Ta1 W3(101) surface in Immm, top layer W, then Ta by DFT (r2SCAN) -> vacuum work function 3.9 eV